CrBrCl2 (Cmcm) / r2SCAN / total spin moment per formula unit 0.00 μB